Computed values

Formula & Symmetry & Functional & Result \\
\hline
RaC$_{4}$O$_{4}$ & I4$_{1}$/a, No. 88 & r2SCAN & volume of the conventional unit cell 510.8 Å³; number of atoms in the cell 36 \\
TaRu$_{3}$ & Pm-3m, No. 221 & SevenNet-0 (machine-learned potential) & volume of the conventional unit cell 59.58 Å³; number of formula units Z 1 \\
rock-salt LaN & - & PET-OMat-S (machine-learned potential) & volume of the conventional unit cell 149.5 Å³; number of atoms in the cell 8; volume per atom 18.69 Å³ \\
LaAl2N3 & P-3m1 & PET-OMAD-S (machine-learned potential) & volume of the conventional unit cell 66.05 Å³; number of formula units Z 1; volume per atom 11.01 Å³ \\
SrBi$_{2}$O$_{6}$ & P6$_{3}$/mcm, No. 193 & PBEsol & volume of the conventional unit cell (Z = 2) 290.2 Å³ \\
2H-GeC & - & PET-OMAD-S (machine-learned potential) & volume of the conventional unit cell 47.58 Å³; number of formula units Z 2; volume per atom 11.89 Å³ \\
Mn$_{4}$Co$_{11}$Ga$_{5}$ & R-3m, No. 166 & r2SCAN & volume of the conventional unit cell (hexagonal axes, 60 atoms) 694.2 Å³ \\
beta-Mg2P2O7 & C2/m & SCAN+rVV10 & volume of the conventional unit cell (22 atoms) 229.8 Å³ \\
HfRh$_{2}$Zn & Fm-3m, No. 225 & SCAN+rVV10 & volume of the conventional unit cell (Z = 4) 235.3 Å³ \\
Al$_{2}$SbP & R-3m, No. 166 & MACE-MPA-0 (machine-learned potential) & volume of the conventional unit cell (hexagonal axes) 234.1 Å³; number of formula units Z 3 \\
Mg6PdAg3 & P21/m & r2SCAN & volume of the conventional unit cell (20 atoms) 363.2 Å³ \\
W10Re2GeSi & Pmma & r2SCAN & volume of the conventional unit cell (28 atoms) 429.8 Å³ \\
wurtzite AlAs & P6$_{3}$mc, No. 186 & GFN1-xTB (tight binding) & volume of the conventional unit cell 86.76 Å³; number of atoms in the cell 4 \\
MoTi$_{3}$Si$_{4}$ & Pmm2, No. 25 & PET-OMat-S (machine-learned potential) & volume of the conventional unit cell 119.0 Å³; number of atoms in the cell 8; volume per atom 14.87 Å³ \\
In$_{4}$NPAs$_{2}$ & I-4, No. 82 & PBE+D4 & volume of the conventional unit cell 387.2 Å³; number of atoms in the cell 16 \\
MgZrPd & P-62m, No. 189 & SevenNet-l3i5 (machine-learned potential) & volume of the conventional unit cell 173.3 Å³; number of formula units Z 3; volume per atom 19.26 Å³ \\